Calculations on C₁₄H₂₀Cl₂N₂Na₂O₇S₂ in C2, No. 5 with r2SCAN+rVV10 shifted to the HSE06 gap yield a refractive index along the b axis at 589 nm of 1.67, a refractive index at 34° from [001] at a wavelength of 589 nm of 1.75 and a n (λ = 589 nm, E at 45° to a) of 1.82. With HSE06, on the structure from r2SCAN+U, of the electrons alone, at long wavelengths, we obtain for CaFe3Ti4O12 in Im-3 a birefringence Δn of 0.000 and an optical refractive index of 2.404. With HSE, we obtain for L12 Pt₃Lu in Pm3̄m, No. 221 a ΔHf of -1.15 eV per atom. Calculations on a Sb_Sc× center (site 1 of 2) in a sheet of Bi₂Sc₂Sb₂Te₉ (30-atom cell) with MS1 yield a computed largest gap near EF of 1.058 eV and a computed energy gap between occupied and unoccupied states of 1.058 eV. Calculations on CdCu₂Nd₂ in P4/mbm, No. 127 with r²SCAN yield an Im ε_inter at ħω = 0.5 eV of 79, an Im ε_inter at ħω = 0.75 eV of 54, an Im ε_inter at ħω = 1 eV of 37, an Im ε_inter at ħω = 1.25 eV of 25, an Im ε_inter at ħω = 1.5 eV of 19 and an Im ε_inter at ħω = 2 eV of 12. Calculations on ScAsTe3 in P21/m with r2SCAN+rVV10 yield an energy of exfoliation of 18.7 meV/Å^2 and an exfoliation energy per unit area without the van der Waals term of 4.19 meV/Å^2. With r2SCAN+rVV10, we obtain for amorphous SiBaOxNy (Si:Ba = 95:5, O:N = 81:19) (remark: a learned potential made the glass) a gravimetric density of 2.583 g/cc, a Young's modulus of elasticity of 82.983 GPa, an average coordination number of the cations of 4.112, a mean bond distance of 1.757 Å and a formation energy of -2.541 eV per atom. With r²SCAN, we obtain for Pd₂NdO₄ in I4₁/a, No. 88 a single-crystal elastic constant C16 of 30.0 GPa. With HSE06+BSE, we obtain for PbB₂SnO₆ in R3̄, No. 148 (+3% uniaxial strain along [0001]) a binding energy of the first direct exciton of 0.687 eV, an E_opt (first bright exciton) of 4.896 eV and a refractive index at 589 nm including excitonic effects of 2.070. With DD-r2SCANH with spin-orbit coupling, we obtain for SiAs₉ in C2/m, No. 12 a computed VBM–CBM gap of 2.64 eV. Calculations on C₈H₁₄O₆ in P2₁, No. 4 with r2SCAN+rVV10 yield a mean Bader charge on carbon atoms of 0.57 e, a mean Bader charge on hydrogen atoms of 0.17 e and a mean Bader charge on oxygen atoms of -1.16 e. With r²SCAN, we obtain for AgCu₇ in Pmmm, No. 47 an electrical resistivity at 300 K of 2.1 μΩ·cm. With r2SCAN+rVV10, we obtain for TiB₂ (0001)/β-MoTe₂ (001) a separation work of 2.27 J/m^2, a minimum distance across the interface d_min of 2.66 Å and a ΔΦ (TiB₂ relative to MoTe₂) of 0.08 eV. With r²SCAN, we obtain for Ga₃Ho in P6₃/mmc, No. 194 an unscreened Drude plasma frequency ħω_p of 5.00 eV, a lowest bare plasma energy over all polarisations of 4.64 eV, a lowest plasmon frequency of 14.36 eV, a LSPR quality factor −ε′/ε″ (λ = 633 nm) of 0.49, an absorptance averaged over the solar spectrum in the opaque limit of 29 % and a T_vis of a 10 nm film of 12 %. With r²SCAN, we obtain for PdF₃ in Pnma, No. 62 an average Bader volume of Pd of 12.1 Å³ and an average Bader volume of F of 13.6 Å³. Calculations on a C_P center in Sn₂Ag₃Si₃P₆ in I4̄3m, No. 217 (in the growth that favours it most) with r2SCAN with HSE06 band edges yield a formation energy (charge 0, Fermi level at VBM) of 1.69 eV and a formation energy (charge -1, Fermi level at VBM) of 1.72 eV.